[r2SCAN+rVV10] Na2Ti3Cl8 [#160] (remark: the magnetic order is undecided): magnetic moment = 0.15 μ_B/atom
[r2SCAN+rVV10] Rb3TlCe3S8 [R-3m]: magnetic moment = 0.12 μ_B/atom
[r2SCAN+rVV10] filled skutterudite PrRu4P12 (remark: 4f moments left out): magnetic moment = 0.00 μ_B/atom
[r2SCAN+U+rVV10] Na3In3CrBr8 [#12]: magnetic moment = 0.27 μ_B/atom
[r2SCAN+rVV10] Cs2MgTiTe4 [C2/c]: magnetic moment = 0.00 μ_B/atom
[r2SCAN meta-GGA] Zr2Co5GeB2 [#127]: magnetic moment = 0.00 μ_B/atom
[r2SCAN+rVV10] Ta3As2 [#139]: magnetic moment = 0.00 μ_B/atom
[r2SCAN meta-GGA] rocksalt PaC: magnetic moment = 0.00 μ_B/atom
[r2SCAN meta-GGA] MnFeRh14 [P4/mmm]: magnetic moment = 0.00 μ_B/atom
[r2SCAN meta-GGA] In5O2 [#164]: magnetic moment = 0.00 μ_B/atom
[r2SCAN meta-GGA] CePdAs [P63/mmc]: magnetic moment = 0.34 μ_B/atom
[HSE06 hybrid DFT] SrZrTeO6 [#149]: magnetic moment = 0.00 μ_B/atom
[r2SCAN meta-GGA] Sc8Ni3 [#12]: magnetic moment = 0.05 μ_B/atom
[r2SCAN meta-GGA] WSi2 [#70]: magnetic moment = 0.00 μ_B/atom
[r2SCAN meta-GGA] RbBaHgSb [#129]: magnetic moment = 0.00 μ_B/atom
[r2SCAN+U] YCoB5O10 [#14] (remark: the magnetic order is undecided): magnetic moment = 0.18 μ_B/atom
[HSEsol] mullite-type BiMn2O5 (remark: in its own antiferromagnetic order): magnetic moment = 0.00 μ_B/atom
[GGA-PBEsol] Mn4Al4Si3Ge [#107]: magnetic moment = 0.53 μ_B/atom
[r2SCAN meta-GGA] ZrTi3Nb2Mn12 [P-62m]: magnetic moment = 0.00 μ_B/atom
[HISS] Ir2BiO6 [#162], (11-20) facet, 7.9 Å thick film (remark: not the ground state): magnetic moment = 0.33 μ_B/atom
[r2SCAN meta-GGA] Hf2FeAu [#123]: magnetic moment = 0.00 μ_B/atom
[r2SCAN meta-GGA] half-Heusler LiMgP [F-43m]: magnetic moment = 0.00 μ_B/atom
[r2SCAN+D4] Li2SiSe3 [Cmc21]: magnetic moment = 0.00 μ_B/atom
[r2SCAN meta-GGA] La2FeN3 [#71]: magnetic moment = 0.00 μ_B/atom
[r2SCAN meta-GGA] ZnAl2O4 spinel [#227]: magnetic moment = 0.00 μ_B/atom
[r2SCAN+U] Rb4PbCu3F12 [#229]: magnetic moment = 0.00 μ_B/atom
[PBE0] Ba3La8SbF32 [#1] (remark: the magnetic order is undecided): magnetic moment = 0.02 μ_B/atom
[r2SCAN meta-GGA] Sc2Hf2ZrSi3 [Cmcm]: magnetic moment = 0.00 μ_B/atom
[r2SCAN meta-GGA] Li2CrTi2S6 [#12]: magnetic moment = 0.00 μ_B/atom
[HSEsol] chalcopyrite CuAlTe2: magnetic moment = 0.00 μ_B/atom
[RPBE] CoB [Pnma]: magnetic moment = 0.00 μ_B/atom
[HSE06 hybrid DFT] CsNiO2 [P41212]: magnetic moment = 0.00 μ_B/atom